Calculated properties

crystal & symmetry & system & experimental value & theory & remark & result \\
\hline
Mn3TiSe6 & R3 & - & - & DFT-r2SCAN & - & phonon entropy at 50 K 45 J/(mol K); phonon entropy at 100 K 138 J/(mol K); phonon entropy at 200 K 280 J/(mol K); phonon entropy at 298 K 374 J/(mol K); phonon entropy at 600 K 544 J/(mol K); phonon entropy at 1000 K 671 J/(mol K) \\
Ag$_2$RuZr & P4/mmm & - & - & PBEsol+DMFT & - & linear specific heat coefficient γ 1.252 mJ/(mol K²) \\
Co$_{23}$Hf$_6$ & Fm-3m & - & - & DFT-r2SCAN & - & heat capacity at constant volume (50 K) 148 J/(mol K); heat capacity at constant volume (100 K) 403 J/(mol K); heat capacity at constant volume (200 K) 609 J/(mol K); heat capacity at constant volume (298 K) 667 J/(mol K); heat capacity at constant volume (600 K) 708 J/(mol K); heat capacity at constant volume (1000 K) 719 J/(mol K) \\
a-Sn–Si–W–O (21.8 at.% Sn, 8.1 at.% Si, 2.6 at.% W and 67.5 at.% O) & - & - & - & r²SCAN+rVV10 & a learned potential made the glass & vibrational entropy S$_{vib}$ at room temperature 2.24 k_B per atom; zero-point vibrational energy (ZPVE) 78.1 meV atom⁻¹ \\
Cu$_2$MoNi$_4$ & Cmmm & - & - & DFT-r2SCAN & - & energy above the convex hull 102 meV atom⁻¹; cohesive energy per atom 4.51 eV atom⁻¹; D(E$_F$) 0.71 per eV per atom; band value of the electronic specific heat coefficient 11.69 mJ/(mol K²); D$_{calc}$ 9.44 g/cm³ \\
MgZn2-type ErTc$_2$ & - & - & - & DFT-r2SCAN & - & energy above the convex hull 0.0 meV atom⁻¹; D(E$_F$) 1.12 per eV per atom; band value of the electronic specific heat coefficient 7.89 mJ/(mol K²); D$_{calc}$ 11.21 g/cm³ \\
zirconium monosilicide (ZrSi) & Fm-3m & - & ZrSi (phase not stated): linear thermal expansion coefficient 8.3 10⁻⁶/K & DFT-r2SCAN & - & mean coefficient of linear thermal expansion at room temperature 7.063 ppm/°C; thermodynamic Grüneisen parameter γ$_{th}$ at room temperature 1.316; molar heat capacity at constant pressure and 300 K 44.76 J/(mol K); 298.15 K entropy 50.38 J/(mol K) \\
Au$_3$CuSr$_3$ & C2/m & - & - & DFT-r2SCAN & - & energy above the convex hull 40 meV atom⁻¹; cohesive energy per atom 3.46 eV atom⁻¹; D(E$_F$) 0.52 per eV per atom; band value of the electronic specific heat coefficient 8.61 mJ/(mol K²); D$_{calc}$ 8.03 g/cm³; formation energy with SOC -0.665 eV atom⁻¹ \\
LaTaGe3 & P63/mmc & - & - & DFT-r2SCAN & - & energy above the convex hull 0.0 meV atom⁻¹; cohesive energy per atom 5.32 eV atom⁻¹; D(E$_F$) 0.47 per eV per atom; band value of the electronic specific heat coefficient 5.55 mJ/(mol K²); D$_{calc}$ 8.64 g/cm³; formation energy with SOC -0.611 eV atom⁻¹ \\
Ga$_3$NbSc$_4$ & I4/mcm & - & - & DFT-r2SCAN & - & energy above the convex hull 0.0 meV atom⁻¹; cohesive energy per atom 4.47 eV atom⁻¹; D(E$_F$) 0.40 per eV per atom; band value of the electronic specific heat coefficient 7.60 mJ/(mol K²); D$_{calc}$ 5.19 g/cm³ \\
Ba2CuScO4 & P4/mmm & - & - & DFT-r2SCAN & - & heat capacity at constant volume (50 K) 46.4 J/(mol K); heat capacity at constant volume (100 K) 96.8 J/(mol K); heat capacity at constant volume (200 K) 147.2 J/(mol K); heat capacity at constant volume (298 K) 168.8 J/(mol K); heat capacity at constant volume (600 K) 190.4 J/(mol K); heat capacity at constant volume (1000 K) 196.0 J/(mol K) \\
Ba$_2$La$_3$Sn$_4$ & P2$_1$/c & - & - & DFT-r2SCAN & - & energy above the convex hull 0.0 meV atom⁻¹; cohesive energy per atom 4.11 eV atom⁻¹; D(E$_F$) 0.25 per eV per atom; band value of the electronic specific heat coefficient 5.31 mJ/(mol K²); D$_{calc}$ 5.89 g/cm³; formation energy with SOC -0.901 eV atom⁻¹ \\
As$_4$Hf$_2$NiPd$_3$Zr & Pm & - & - & DFT-r2SCAN & - & energy above the convex hull 19 meV atom⁻¹; cohesive energy per atom 5.11 eV atom⁻¹; D(E$_F$) 0.09 per eV per atom; band value of the electronic specific heat coefficient 2.3 mJ/(mol K²); D$_{calc}$ 9.66 g/cm³; formation energy with SOC -0.847 eV atom⁻¹ \\
Ba$_6$Ca$_2$Ir$_3$O$_{18}$Ru & Cm & - & - & DFT-r2SCAN & - & phonon entropy at 50 K 93 J/(mol K); phonon entropy at 100 K 261 J/(mol K); phonon entropy at 200 K 555 J/(mol K); phonon entropy at 298 K 780 J/(mol K); phonon entropy at 600 K 1248 J/(mol K); phonon entropy at 1000 K 1617 J/(mol K) \\
CaFe2O4-type BaGd$_2$O$_4$ & - & - & - & DFT-r2SCAN & - & equilibrium volume at room temperature 16.34 Å^3/atom; theoretical density at a temperature of 300 K 7.49 g/cm³; bulk modulus without zero-point or thermal effects 115 GPa; bulk modulus at 0 K 113 GPa; bulk modulus at room temperature 111 GPa; constant-pressure heat capacity at room temperature 154.0 J/(mol K) \\
CaRhSr & Cmce & - & - & DFT-r2SCAN & - & energy above the convex hull 53 meV atom⁻¹; cohesive energy per atom 3.35 eV atom⁻¹; D(E$_F$) 0.39 per eV per atom; band value of the electronic specific heat coefficient 2.73 mJ/(mol K²); D$_{calc}$ 4.18 g/cm³ \\
Co$_5$Cu$_2$Ru & P-6m2 & +3.38% shear strain between [11-20] and [0001] & - & PBEsol+DMFT & - & linear specific heat coefficient γ 82.08 mJ/(mol K²) \\
Y6NiIr & Pmc21 & - & - & DFT-r2SCAN & - & energy above the convex hull 8 meV atom⁻¹; cohesive energy per atom 4.96 eV atom⁻¹; D(E$_F$) 1.01 per eV per atom; band value of the electronic specific heat coefficient 18.96 mJ/(mol K²); D$_{calc}$ 6.03 g/cm³; formation energy with SOC -0.390 eV atom⁻¹ \\
Mg3Pd2In2 & R-3m & - & - & DFT-r2SCAN & - & energy above the convex hull 0.0 meV atom⁻¹; cohesive energy per atom 3.09 eV atom⁻¹; D(E$_F$) 0.26 per eV per atom; band value of the electronic specific heat coefficient 4.34 mJ/(mol K²); D$_{calc}$ 6.37 g/cm³ \\
YNiGe2 & Immm & - & - & DFT-r2SCAN & - & energy above the convex hull 14 meV atom⁻¹; cohesive energy per atom 4.86 eV atom⁻¹; D(E$_F$) 0.36 per eV per atom; band value of the electronic specific heat coefficient 3.44 mJ/(mol K²); D$_{calc}$ 6.95 g/cm³ \\
EuLaTe$_2$ & R-3m & - & - & r²SCAN+rVV10 & - & energy above the convex hull 9 meV atom⁻¹; cohesive energy per atom 4.81 eV atom⁻¹; D(E$_F$) 0.49 per eV per atom; band value of the electronic specific heat coefficient 4.64 mJ/(mol K²); D$_{calc}$ 6.71 g/cm³; formation energy with SOC -1.891 eV atom⁻¹ \\
BF$_5$Li$_2$ & I4$_1$/amd & - & - & DFT-r2SCAN & - & heat capacity at constant volume (50 K) 26.4 J/(mol K); heat capacity at constant volume (100 K) 64.0 J/(mol K); heat capacity at constant volume (200 K) 116.0 J/(mol K); heat capacity at constant volume (298 K) 144.0 J/(mol K); heat capacity at constant volume (600 K) 179.2 J/(mol K); heat capacity at constant volume (1000 K) 191.2 J/(mol K) \\
BaW2O6 & C2/m & element: Ba & - & r²SCAN, harmonic, at constant volume & - & r²SCAN-calculated harmonic lattice heat capacity C$_v$ at 298 K 169.2 J/(mol K) \\
Yb2RuOsO6 & C2/m & - & - & DFT-r2SCAN & - & energy above the convex hull 174 meV atom⁻¹; cohesive energy per atom 5.66 eV atom⁻¹; D(E$_F$) 0.76 per eV per atom; band value of the electronic specific heat coefficient 18.0 mJ/(mol K²); D$_{calc}$ 10.44 g/cm³; formation energy with SOC -2.129 eV atom⁻¹ \\
CrF$_4$Tl & C2/c & - & - & r²SCAN+U & - & phonon entropy at 50 K 30.0 J/(mol K); phonon entropy at 100 K 67.8 J/(mol K); phonon entropy at 200 K 130.2 J/(mol K); phonon entropy at 298 K 177.6 J/(mol K); phonon entropy at 600 K 273.0 J/(mol K); phonon entropy at 1000 K 347.4 J/(mol K) \\
rhombohedral yttrium oxyfluoride (YOF) & R-3m & - & - & DFT-r2SCAN & - & heat capacity at constant volume (50 K) 7.2 J/(mol K); heat capacity at constant volume (100 K) 25.8 J/(mol K); heat capacity at constant volume (200 K) 50.7 J/(mol K); heat capacity at constant volume (298 K) 61.8 J/(mol K); heat capacity at constant volume (600 K) 71.1 J/(mol K); heat capacity at constant volume (1000 K) 73.5 J/(mol K) \\
CFe$_4$Zn & C2/c & - & - & DFT-r2SCAN & - & energy above the convex hull 120 meV atom⁻¹; cohesive energy per atom 4.51 eV atom⁻¹; D(E$_F$) 0.59 per eV per atom; band value of the electronic specific heat coefficient 8.40 mJ/(mol K²); D$_{calc}$ 7.58 g/cm³ \\
O$_7$PbTi$_3$ & P2$_1$/m & - & - & DFT-r2SCAN & - & heat capacity at constant volume (50 K) 33 J/(mol K); heat capacity at constant volume (100 K) 85 J/(mol K); heat capacity at constant volume (200 K) 167 J/(mol K); heat capacity at constant volume (298 K) 210 J/(mol K); heat capacity at constant volume (600 K) 254 J/(mol K); heat capacity at constant volume (1000 K) 267 J/(mol K) \\
platinum pyrophosphate (PtP2O7) & P2$_1$/c & - & - & DFT-r2SCAN & - & phonon entropy at 50 K 9 J/(mol K); phonon entropy at 100 K 34 J/(mol K); phonon entropy at 200 K 92 J/(mol K); phonon entropy at 298 K 146 J/(mol K); phonon entropy at 600 K 275 J/(mol K); phonon entropy at 1000 K 389 J/(mol K) \\
Ag$_3$Au$_3$InPd$_3$Sn$_5$ & R3 & - & - & PBEsol+DMFT & - & linear specific heat coefficient γ 8.58 mJ/(mol K²) \\
CRhY & P4$_2$/mmc & - & - & PBEsol+DMFT & - & linear specific heat coefficient γ 3.651 mJ/(mol K²) \\
Au$_3$S$_3$Sb & R3c & - & - & DFT-r2SCAN & - & heat capacity at constant volume (50 K) 77.0 J/(mol K); heat capacity at constant volume (100 K) 111.3 J/(mol K); heat capacity at constant volume (200 K) 148.4 J/(mol K); heat capacity at constant volume (298 K) 161.7 J/(mol K); heat capacity at constant volume (600 K) 170.8 J/(mol K); heat capacity at constant volume (1000 K) 173.6 J/(mol K) \\